- monoclinic CoV$_{3}$O$_{9}$(100) (No. 15), on: cation: r²SCAN+U E$_{ad}$ of H$_{2}$O on a metal(loid) cation -1.15 eV, E$_{ad}$ of NH$_{3}$ on a metal(loid) cation -1.52 eV, H$_{2}$O adsorption energy minus NH$_{3}$ adsorption energy on a metal/metalloid cation 0.38 eV